Calculated properties

We ran r²SCAN with spin–orbit coupling on electrons in the conduction band of high-pressure delta-V2O5 and found that its S at carrier concentration 1e+18 cm⁻³ and T = 300 K is -646 μV K⁻¹, its S at carrier concentration 1e+19 cm⁻³ and T = 300 K is -448 μV K⁻¹, its S at carrier concentration 1e+20 cm⁻³ and T = 300 K is -252 μV K⁻¹ and its S at carrier concentration 1e+21 cm⁻³ and T = 300 K is -77 μV K⁻¹.

We ran r²SCAN with spin–orbit coupling on electrons in BiGa2BO6 (C2/c) and found that its S at carrier concentration 1e+18 cm⁻³ and T = 300 K is -659 μV K⁻¹, its S at carrier concentration 1e+19 cm⁻³ and T = 300 K is -461 μV K⁻¹, its S at carrier concentration 1e+20 cm⁻³ and T = 300 K is -264 μV K⁻¹ and its S at carrier concentration 1e+21 cm⁻³ and T = 300 K is -86 μV K⁻¹.

We ran r²SCAN with spin–orbit coupling on electrons in the conduction band of PtSeO3 (P21/m) and found that its S at carrier concentration 1e+18 cm⁻³ and T = 300 K is -649 μV K⁻¹, its S at carrier concentration 1e+19 cm⁻³ and T = 300 K is -451 μV K⁻¹, its S at carrier concentration 1e+20 cm⁻³ and T = 300 K is -258 μV K⁻¹ and its S at carrier concentration 1e+21 cm⁻³ and T = 300 K is -97 μV K⁻¹.

We ran r²SCAN with spin–orbit coupling on electrons in the conduction band of CaAl2C2 (P-3m1) (remark: The undoped crystal's own electrons and holes change the coefficient by 10 μV/K or more up to 10¹⁸ per cm³ at 900 K, and the second set's often at heavier doping and lower temperature too. Those values hang on the gap, and on giving electrons and holes the same relaxation time. r2SCAN usually makes a gap too narrow. HSE06 gives these bands a gap of 1.59 eV) and found that its S at carrier concentration 1e+18 cm⁻³ and T = 300 K is -527 μV K⁻¹, its S at carrier concentration 1e+19 cm⁻³ and T = 300 K is -330 μV K⁻¹, its S at carrier concentration 1e+20 cm⁻³ and T = 300 K is -148 μV K⁻¹ and its S at carrier concentration 1e+21 cm⁻³ and T = 300 K is -36 μV K⁻¹.

We ran HSE06 with spin–orbit coupling on electrons in the conduction band of BiCuSCl2 (Cmcm) and found that its S at carrier concentration 1e+18 cm⁻³ and T = 300 K is -522 μV K⁻¹, its S at carrier concentration 1e+19 cm⁻³ and T = 300 K is -326 μV K⁻¹, its S at carrier concentration 1e+20 cm⁻³ and T = 300 K is -144 μV K⁻¹ and its S at carrier concentration 1e+21 cm⁻³ and T = 300 K is -32 μV K⁻¹.

We ran HSE06 with spin–orbit coupling on electrons in the conduction band of HfTi2O6 (C2/m) and found that its S at carrier concentration 1e+18 cm⁻³ and T = 300 K is -573 μV K⁻¹, its S at carrier concentration 1e+19 cm⁻³ and T = 300 K is -377 μV K⁻¹, its S at carrier concentration 1e+20 cm⁻³ and T = 300 K is -194 μV K⁻¹ and its S at carrier concentration 1e+21 cm⁻³ and T = 300 K is -76 μV K⁻¹.

We ran HSE06 with spin–orbit coupling on electrons in the conduction band of tetragonal KN3 and found that its S at carrier concentration 1e+18 cm⁻³ and T = 300 K is -515 μV K⁻¹, its S at carrier concentration 1e+19 cm⁻³ and T = 300 K is -319 μV K⁻¹, its S at carrier concentration 1e+20 cm⁻³ and T = 300 K is -140 μV K⁻¹ and its S at carrier concentration 1e+21 cm⁻³ and T = 300 K is -61 μV K⁻¹.

When electrons in the conduction band of K2ZrO3 (Pnma) is calculated with HSE06 with spin–orbit coupling, the S at carrier concentration 1e+18 cm⁻³ and T = 300 K is -410 μV K⁻¹, the S at carrier concentration 1e+19 cm⁻³ and T = 300 K is -219 μV K⁻¹ and the S at carrier concentration 1e+20 cm⁻³ and T = 300 K is -72 μV K⁻¹.

We ran r²SCAN with spin–orbit coupling on electrons in the conduction band of AgScCr2O8·2H2O (P-1) and found that its S at carrier concentration 1e+18 cm⁻³ and T = 300 K is -731 μV K⁻¹, its S at carrier concentration 1e+19 cm⁻³ and T = 300 K is -532 μV K⁻¹, its S at carrier concentration 1e+20 cm⁻³ and T = 300 K is -335 μV K⁻¹ and its S at carrier concentration 1e+21 cm⁻³ and T = 300 K is -147 μV K⁻¹.

We ran r²SCAN with spin–orbit coupling on electrons in the conduction band of Sn2TeS6 (P-31m) (remark: The undoped crystal's own electrons and holes change the coefficient by 10 μV/K or more up to 10¹⁸ per cm³ at 900 K, and the second set's often at heavier doping and lower temperature too. Those values hang on the gap, and on giving electrons and holes the same relaxation time. r2SCAN usually makes a gap too narrow. HSE06 gives these bands a gap of 1.36 eV) and found that its S at carrier concentration 1e+18 cm⁻³ and T = 300 K is -562 μV K⁻¹, its S at carrier concentration 1e+19 cm⁻³ and T = 300 K is -365 μV K⁻¹, its S at carrier concentration 1e+20 cm⁻³ and T = 300 K is -182 μV K⁻¹ and its S at carrier concentration 1e+21 cm⁻³ and T = 300 K is -67 μV K⁻¹.

When holes in β-TeO2 (Pbca) is calculated with r²SCAN with spin–orbit coupling, the S at carrier concentration 1e+18 cm⁻³ and T = 300 K is 527 μV K⁻¹, the S at carrier concentration 1e+19 cm⁻³ and T = 300 K is 332 μV K⁻¹, the S at carrier concentration 1e+20 cm⁻³ and T = 300 K is 166 μV K⁻¹ and the S at carrier concentration 1e+21 cm⁻³ and T = 300 K is 80 μV K⁻¹.

When holes in CuAuSe4 (P21/m) is calculated with r²SCAN with spin–orbit coupling (remark: The undoped crystal's own electrons and holes change the coefficient by 10 μV/K or more up to 10¹⁹ per cm³ at 300 K, up to 10²⁰ at 600 K and up to 10²⁰ at 900 K, and the second set's often at heavier doping and lower temperature too. Those values, of which some even have their sign reversed, hang on the gap, and on giving electrons and holes the same relaxation time. r2SCAN usually makes a gap too narrow. HSE06 gives these bands a gap of 0.52 eV), the S at carrier concentration 1e+19 cm⁻³ and T = 300 K is 244 μV K⁻¹, the S at carrier concentration 1e+20 cm⁻³ and T = 300 K is 102 μV K⁻¹ and the S at carrier concentration 1e+21 cm⁻³ and T = 300 K is 33 μV K⁻¹.

We ran HSE06 with spin–orbit coupling on hole carriers in Ba2Ag2HfSe5 (C2/m) and found that its S at carrier concentration 1e+18 cm⁻³ and T = 300 K is 383 μV K⁻¹, its S at carrier concentration 1e+19 cm⁻³ and T = 300 K is 197 μV K⁻¹, its S at carrier concentration 1e+20 cm⁻³ and T = 300 K is 67 μV K⁻¹ and its S at carrier concentration 1e+21 cm⁻³ and T = 300 K is 37 μV K⁻¹.

When electrons in KMgH3 (Pm-3m) is calculated with HSE06 with spin–orbit coupling, the S at carrier concentration 1e+18 cm⁻³ and T = 300 K is -359 μV K⁻¹, the S at carrier concentration 1e+19 cm⁻³ and T = 300 K is -174 μV K⁻¹ and the S at carrier concentration 1e+20 cm⁻³ and T = 300 K is -50 μV K⁻¹.

When electrons in Zr3Ni4Sb2As2 (I-42m) is calculated with HSE06 with spin–orbit coupling, the S at carrier concentration 1e+18 cm⁻³ and T = 300 K is -406 μV K⁻¹, the S at carrier concentration 1e+19 cm⁻³ and T = 300 K is -220 μV K⁻¹, the S at carrier concentration 1e+20 cm⁻³ and T = 300 K is -118 μV K⁻¹ and the S at carrier concentration 1e+21 cm⁻³ and T = 300 K is -49 μV K⁻¹.

We ran HSE06 with spin–orbit coupling on hole carriers in K2CuAs (Cmcm) and found that its S at carrier concentration 1e+18 cm⁻³ and T = 300 K is 592 μV K⁻¹, its S at carrier concentration 1e+19 cm⁻³ and T = 300 K is 395 μV K⁻¹, its S at carrier concentration 1e+20 cm⁻³ and T = 300 K is 214 μV K⁻¹ and its S at carrier concentration 1e+21 cm⁻³ and T = 300 K is 101 μV K⁻¹.

We ran HSE06 with spin–orbit coupling on holes in Ca(SCN)2·2H2O (Pnma) and found that its S at carrier concentration 1e+18 cm⁻³ and T = 300 K is 710 μV K⁻¹, its S at carrier concentration 1e+19 cm⁻³ and T = 300 K is 511 μV K⁻¹, its S at carrier concentration 1e+20 cm⁻³ and T = 300 K is 313 μV K⁻¹ and its S at carrier concentration 1e+21 cm⁻³ and T = 300 K is 121 μV K⁻¹.

When electrons in the conduction band of YPSe3S (P-1) is calculated with r²SCAN with spin–orbit coupling, the S at carrier concentration 1e+18 cm⁻³ and T = 300 K is -544 μV K⁻¹, the S at carrier concentration 1e+19 cm⁻³ and T = 300 K is -347 μV K⁻¹, the S at carrier concentration 1e+20 cm⁻³ and T = 300 K is -165 μV K⁻¹ and the S at carrier concentration 1e+21 cm⁻³ and T = 300 K is -45 μV K⁻¹.

We ran r²SCAN with spin–orbit coupling on hole carriers in MgB2C2 (Pnnm) and found that its S at carrier concentration 1e+18 cm⁻³ and T = 300 K is 489 μV K⁻¹, its S at carrier concentration 1e+19 cm⁻³ and T = 300 K is 294 μV K⁻¹, its S at carrier concentration 1e+20 cm⁻³ and T = 300 K is 126 μV K⁻¹ and its S at carrier concentration 1e+21 cm⁻³ and T = 300 K is 59 μV K⁻¹.

We ran HSE06 with spin–orbit coupling on electrons in the conduction band of Ca5Ta4O15 (P-3m1) and found that its S at carrier concentration 1e+18 cm⁻³ and T = 300 K is -513 μV K⁻¹, its S at carrier concentration 1e+19 cm⁻³ and T = 300 K is -320 μV K⁻¹, its S at carrier concentration 1e+20 cm⁻³ and T = 300 K is -162 μV K⁻¹ and its S at carrier concentration 1e+21 cm⁻³ and T = 300 K is -69 μV K⁻¹.

We ran r²SCAN with spin–orbit coupling on holes in InAl11O17 (P63/mmc) and found that its S at carrier concentration 1e+18 cm⁻³ and T = 300 K is 714 μV K⁻¹, its S at carrier concentration 1e+19 cm⁻³ and T = 300 K is 515 μV K⁻¹, its S at carrier concentration 1e+20 cm⁻³ and T = 300 K is 317 μV K⁻¹ and its S at carrier concentration 1e+21 cm⁻³ and T = 300 K is 121 μV K⁻¹.

We ran HSE06 on electrons in the conduction band of NdRuAsO (P4/nmm) and found that its S at carrier concentration 1e+18 cm⁻³ and T = 300 K is 1 μV K⁻¹, its S at carrier concentration 1e+19 cm⁻³ and T = 300 K is 1 μV K⁻¹, its S at carrier concentration 1e+20 cm⁻³ and T = 300 K is 1 μV K⁻¹ and its S at carrier concentration 1e+21 cm⁻³ and T = 300 K is 3 μV K⁻¹.

When electrons in Na2BaSi2O6 (P21) is calculated with r²SCAN with spin–orbit coupling, the S at carrier concentration 1e+18 cm⁻³ and T = 300 K is -394 μV K⁻¹, the S at carrier concentration 1e+19 cm⁻³ and T = 300 K is -204 μV K⁻¹ and the S at carrier concentration 1e+20 cm⁻³ and T = 300 K is -64 μV K⁻¹.

When holes in delafossite AgAlO2 (R-3m) is calculated with r²SCAN with spin–orbit coupling, the S at carrier concentration 1e+18 cm⁻³ and T = 300 K is 760 μV K⁻¹, the S at carrier concentration 1e+19 cm⁻³ and T = 300 K is 562 μV K⁻¹, the S at carrier concentration 1e+20 cm⁻³ and T = 300 K is 364 μV K⁻¹ and the S at carrier concentration 1e+21 cm⁻³ and T = 300 K is 172 μV K⁻¹.